{"compound": "intermetallic Zr2TaZn", "space_group": "Pmmm", "method": "r²SCAN", "ΔHf [eV per atom]": -0.08}
{"compound": "CsZn4P2As", "space_group": "P4/mmm", "method": "MACE-MPA-0+D3(BJ) (machine-learned potential)", "atomic volume [Å^3/atom]": 21.6}